First-principles data

Compound; Symmetry; Functional; Mass per unit volume [g/cm3]
Ta₂VSn intermetallic; Ama2; DFT (r2SCAN); 12.5